Computed values

CH$_3$I (Pnma) | r2SCAN+rVV10 shifted to the HSE06 gap | long-wavelength refractive index: 1.82 | high-frequency dielectric constant: 3.30 | refractive index at 589 nm: 1.86 | Δn (long-wavelength limit): 0.275 | refractive-index anisotropy at 589 nm: 0.305 | Abbe number (ν$_d$): 27
Zn$_2$Mn(PO$_4$)$_2$ (P2$_1$/c) | r2SCAN+U shifted to the HSE06 gap | long-wavelength refractive index: 1.64 | high-frequency dielectric constant: 2.70 | refractive index at 589 nm: 1.66 | Δn (long-wavelength limit): 0.035 | refractive-index anisotropy at 589 nm: 0.037 | Abbe number (ν$_d$): 64
NiSbBO5 (C2/c) | r2SCAN+U shifted to the HSE06 gap | long-wavelength refractive index: 1.90 | high-frequency dielectric constant: 3.61 | refractive index at 589 nm: 1.93 | Δn (long-wavelength limit): 0.080 | refractive-index anisotropy at 589 nm: 0.089 | Abbe number (ν$_d$): 40
Na$_2$CdMnBr$_6$ (R3) | r2SCAN+U+rVV10 shifted to the HSE06 gap | long-wavelength refractive index: 1.89 | high-frequency dielectric constant: 3.58 | refractive index at 589 nm: 1.95 | Δn (long-wavelength limit): 0.003 | refractive-index anisotropy at 589 nm: 0.006 | Abbe number (ν$_d$): 22
Nd3NiAlS7 (P63) | r2SCAN shifted to the HSE06 gap | long-wavelength refractive index: 2.45 | high-frequency dielectric constant: 5.99 | refractive index at 589 nm: 2.57 | Δn (long-wavelength limit): 0.018 | refractive-index anisotropy at 589 nm: 0.042 | Abbe number (ν$_d$): 14
monoclinic ErPm2Tl3Te6 (C2/m, #12) | r2SCAN+rVV10 shifted to the HSE06 gap | long-wavelength refractive index: 3.02 | high-frequency dielectric constant: 9.11 | refractive index at 589 nm: 3.57 | Δn (long-wavelength limit): 0.041 | refractive-index anisotropy at 589 nm: 0.030 | direct optical absorption onset E$_{onset}$ at 1 μm⁻¹: 2.21 eV
BaCeW2N6 (Amm2) | r2SCAN shifted to the HSE06 gap | long-wavelength refractive index: 3.40 | high-frequency dielectric constant: 11.5 | refractive index at 589 nm: 3.86 | Δn (long-wavelength limit): 0.547 | refractive-index anisotropy at 589 nm: 0.531 | direct optical absorption onset E$_{onset}$ at 1 μm⁻¹: 1.14 eV
C$_{26}$H$_{22}$Ag$_2$F$_{14}$O$_4$S$_2$ (P-1) | r2SCAN+rVV10 shifted to the HSE06 gap | long-wavelength refractive index: 1.67 | high-frequency dielectric constant: 2.79 | refractive index at 589 nm: 1.70 | Δn (long-wavelength limit): 0.165 | refractive-index anisotropy at 589 nm: 0.189 | Abbe number (ν$_d$): 30
wurtz-stannite Ag$_2$CdSnS$_4$ | r2SCAN+rVV10 shifted to the HSE06 gap | long-wavelength refractive index: 2.49 | high-frequency dielectric constant: 6.22 | refractive index at 589 nm: 2.67 | Δn (long-wavelength limit): 0.075 | refractive-index anisotropy at 589 nm: 0.205 | direct optical absorption onset E$_{onset}$ at 1 μm⁻¹: 1.53 eV
CeAgCl6 (C2/m) | r2SCAN+rVV10 shifted to the HSE06 gap | long-wavelength refractive index: 2.15 | high-frequency dielectric constant: 4.63 | refractive index at 589 nm: 2.24 | Δn (long-wavelength limit): 0.480 | refractive-index anisotropy at 589 nm: 0.359 | direct optical absorption onset E$_{onset}$ at 1 μm⁻¹: 1.59 eV
Sm(IO$_3$)$_3$ (P2$_1$/c) | r2SCAN shifted to the HSE06 gap | long-wavelength refractive index: 1.96 | high-frequency dielectric constant: 3.83 | refractive index at 589 nm: 2.00 | Δn (long-wavelength limit): 0.095 | refractive-index anisotropy at 589 nm: 0.104 | Abbe number (ν$_d$): 29
K$_3$Cr(OH)$_6$ (R-3c) | r2SCAN+U shifted to the HSE06 gap | long-wavelength refractive index: 1.59 | high-frequency dielectric constant: 2.54 | refractive index at 589 nm: 1.61 | Δn (long-wavelength limit): 0.049 | refractive-index anisotropy at 589 nm: 0.052 | Abbe number (ν$_d$): 47
K$_2$BeSnCl$_6$ (R3) | r2SCAN+rVV10 shifted to the HSE06 gap | long-wavelength refractive index: 1.67 | high-frequency dielectric constant: 2.80 | refractive index at 589 nm: 1.71 | Δn (long-wavelength limit): 0.047 | refractive-index anisotropy at 589 nm: 0.052 | Abbe number (ν$_d$): 28
In$_2$NpBr$_8$ (C2/m) | r2SCAN+rVV10 shifted to the HSE06 gap | long-wavelength refractive index: 1.95 | high-frequency dielectric constant: 3.80 | refractive index at 589 nm: 2.04 | Δn (long-wavelength limit): 0.207 | refractive-index anisotropy at 589 nm: 0.275 | direct optical absorption onset E$_{onset}$ at 1 μm⁻¹: 2.65 eV
Sr$_2$CeMnO$_6$ (P2$_1$/c) | r2SCAN+U shifted to the HSE06 gap | long-wavelength refractive index: 2.23 | high-frequency dielectric constant: 4.97 | refractive index at 589 nm: 2.33 | Δn (long-wavelength limit): 0.015 | refractive-index anisotropy at 589 nm: 0.017 | Abbe number (ν$_d$): 15
Tl$_2$MgHfO$_6$ (R3) | r2SCAN shifted to the HSE06 gap | long-wavelength refractive index: 2.23 | high-frequency dielectric constant: 4.95 | refractive index at 589 nm: 2.36 | Δn (long-wavelength limit): 0.149 | refractive-index anisotropy at 589 nm: 0.175 | direct optical absorption onset E$_{onset}$ at 1 μm⁻¹: 2.69 eV
rhombohedral WGaBa2O6 (R-3m, #166) | r2SCAN+U shifted to the HSE06 gap | long-wavelength refractive index: 2.21 | high-frequency dielectric constant: 4.87 | refractive index at 589 nm: 2.14 | Δn (long-wavelength limit): 0.073 | refractive-index anisotropy at 589 nm: 0.019 | direct optical absorption onset E$_{onset}$ at 1 μm⁻¹: 1.25 eV
Tl$_3$Sr$_2$PaO$_6$ (C2/m) | r2SCAN shifted to the HSE06 gap | long-wavelength refractive index: 2.32 | high-frequency dielectric constant: 5.40 | refractive index at 589 nm: 2.49 | Δn (long-wavelength limit): 0.035 | refractive-index anisotropy at 589 nm: 0.066 | Abbe number (ν$_d$): 9.2
Sr$_2$TiO(AsO$_4$)$_2$ (Cc) | r2SCAN shifted to the HSE06 gap | long-wavelength refractive index: 1.86 | high-frequency dielectric constant: 3.46 | refractive index at 589 nm: 1.89 | Δn (long-wavelength limit): 0.077 | refractive-index anisotropy at 589 nm: 0.088 | Abbe number (ν$_d$): 36
Zn$_3$MnCr$_8$Se$_{16}$ (R3m) | r2SCAN shifted to the HSE06 gap | long-wavelength refractive index: 3.03 | high-frequency dielectric constant: 9.16 | refractive index at 589 nm: 3.79 | Δn (long-wavelength limit): 0.001 | refractive-index anisotropy at 589 nm: 0.002 | direct optical absorption onset E$_{onset}$ at 1 μm⁻¹: 1.84 eV
Na$_5$Bi(P$_2$O$_7$)$_2$ (P-1) | r2SCAN shifted to the HSE06 gap | long-wavelength refractive index: 1.65 | high-frequency dielectric constant: 2.71 | refractive index at 589 nm: 1.66 | Δn (long-wavelength limit): 0.024 | refractive-index anisotropy at 589 nm: 0.026 | Abbe number (ν$_d$): 50
C$_{10}$H$_{12}$CuN$_8$S$_2$ (P2$_1$/c) | r2SCAN+rVV10 shifted to the HSE06 gap | long-wavelength refractive index: 1.76 | high-frequency dielectric constant: 3.10 | refractive index at 589 nm: 1.80 | Δn (long-wavelength limit): 0.306 | refractive-index anisotropy at 589 nm: 0.351 | Abbe number (ν$_d$): 22
Li3Dy2TmSe6 (C2/m) | r2SCAN shifted to the HSE06 gap | long-wavelength refractive index: 2.46 | high-frequency dielectric constant: 6.07 | refractive index at 589 nm: 2.63 | Δn (long-wavelength limit): 0.110 | refractive-index anisotropy at 589 nm: 0.150 | direct optical absorption onset E$_{onset}$ at 1 μm⁻¹: 3.56 eV
Cu2HgSiTe2S2 (C2) | r2SCAN shifted to the HSE06 gap | long-wavelength refractive index: 3.08 | high-frequency dielectric constant: 9.48 | refractive index at 589 nm: 3.46 | Δn (long-wavelength limit): 0.082 | refractive-index anisotropy at 589 nm: 0.083 | direct optical absorption onset E$_{onset}$ at 1 μm⁻¹: 1.12 eV
AuAsOSe (P21) | r2SCAN shifted to the HSE06 gap | long-wavelength refractive index: 2.47 | high-frequency dielectric constant: 6.11 | refractive index at 589 nm: 2.68 | Δn (long-wavelength limit): 0.212 | refractive-index anisotropy at 589 nm: 0.287 | direct optical absorption onset E$_{onset}$ at 1 μm⁻¹: 2.71 eV
Fe$_{10}$OF$_{19}$ (Amm2) | r2SCAN+U shifted to the HSE06 gap | long-wavelength refractive index: 1.61 | high-frequency dielectric constant: 2.61 | refractive index at 589 nm: 1.66 | Δn (long-wavelength limit): 0.065 | refractive-index anisotropy at 589 nm: 0.100 | direct optical absorption onset E$_{onset}$ at 1 μm⁻¹: 2.65 eV
HgGa$_2$Se$_3$S (P1) | r2SCAN+rVV10 shifted to the HSE06 gap | long-wavelength refractive index: 2.66 | high-frequency dielectric constant: 7.06 | refractive index at 589 nm: 3.00 | Δn (long-wavelength limit): 0.066 | refractive-index anisotropy at 589 nm: 0.193 | direct optical absorption onset E$_{onset}$ at 1 μm⁻¹: 2.11 eV
BiTe$_2$ (C2/m) | r2SCAN shifted to the HSE06 gap + spin-orbit coupling | long-wavelength refractive index: 5.37 | high-frequency dielectric constant: 28.8 | refractive index at 589 nm: 4.20 | Δn (long-wavelength limit): 1.902 | refractive-index anisotropy at 589 nm: 0.738 | direct optical absorption onset E$_{onset}$ at 1 μm⁻¹: 0.37 eV
C$_{15}$H$_{10}$BrFO$_2$S (P-1) | r2SCAN+rVV10 shifted to the HSE06 gap | long-wavelength refractive index: 1.89 | high-frequency dielectric constant: 3.57 | refractive index at 589 nm: 1.98 | Δn (long-wavelength limit): 0.532 | refractive-index anisotropy at 589 nm: 0.663 | Abbe number (ν$_d$): 12
CsCeF$_6$ (P4$_2$/m) | r2SCAN shifted to the HSE06 gap | long-wavelength refractive index: 1.54 | high-frequency dielectric constant: 2.39 | refractive index at 589 nm: 1.59 | Δn (long-wavelength limit): 0.127 | refractive-index anisotropy at 589 nm: 0.120 | direct optical absorption onset E$_{onset}$ at 1 μm⁻¹: 2.69 eV
NiSbO$_2$I (P2$_1$/m) | r2SCAN+U+rVV10 shifted to the HSE06 gap | long-wavelength refractive index: 2.31 | high-frequency dielectric constant: 5.32 | refractive index at 589 nm: 2.47 | Δn (long-wavelength limit): 0.187 | refractive-index anisotropy at 589 nm: 0.247 | direct optical absorption onset E$_{onset}$ at 1 μm⁻¹: 2.50 eV
NaAgCrCl$_6$ (C2) | r2SCAN+U shifted to the HSE06 gap | long-wavelength refractive index: 2.06 | high-frequency dielectric constant: 4.23 | refractive index at 589 nm: 2.73 | Δn (long-wavelength limit): 0.387 | refractive-index anisotropy at 589 nm: 1.728 | direct optical absorption onset E$_{onset}$ at 1 μm⁻¹: 1.45 eV